Calculated properties

At the a model fitted to full electron-phonon transport (PBEsol, on bands fitted to HSE06's, with spin-orbit coupling) level, zinc blende cadmium telluride (carriers: both) shows a best power factor with electrons, as a mean over directions, by a model fitted to full matrix elements of 9.8 μW/(cm K²) and a best power factor with holes, as a mean over directions, by a model fitted to full matrix elements of 13 μW/(cm K²).
According to DFT (r2SCAN), Ba2RhO4 (space group I4/mmm) has a reflectance (450 nm) of 15 %, a reflectance (550 nm) of 15 %, a reflectance (633 nm) of 24 % and a reflectance (650 nm) of 26 %.
At the r²SCAN+rVV10 level, Ba2LaAlS5 (space group Cmc2_1) (at 600 K) shows a cubic forces at classical thermal displacements percent of harmonic of 28, a four phonon percent of heat carrying phonons scattering of 13 and a tunnelling percent of conductivity of 17.
At the DFT (r2SCAN) level, Co5Al (space group P-62m) shows a density of 8.03 g/cm³, an energy above competing phases of 104 meV/atom, a cohesive energy of 4.61 eV/atom and a states at Fermi level of 0.53 per eV per atom.
At the r²SCAN+rVV10 level, NaAgIn2S4 (space group I-4) shows a nearest neighbours (In–S) of 2.46 Å, a nearest neighbours (Ag–S) of 2.58 Å and a nearest neighbours (Na–S) of 2.68 Å.
According to r²SCAN with HSE06 band edges, a Ni-on-Ca antisite in Ca4NiO6 (space group R-3c) (site 6a at 0 0 0.25) (remark: further charges may be stable) has a relaxation energy (hole capture at charge 0) of 0.73 eV, a mean phonon energy (hole capture at charge 0) of 40 meV and an emission width at 300 K (hole capture at charge 0) of 0.50 eV.
At the DFT (PBEsol) level, CaGaAlSe2S2 (space group P2_1) (+0.8% biaxial strain in the (010) plane) shows a lowest optical phonon at the zone centre (negative if imaginary) of 10.89 cm⁻¹.
At the DFT (r2SCAN) level, Mg2PbGeAs4 (space group I-4) shows an energy of formation of -0.32 eV per atom.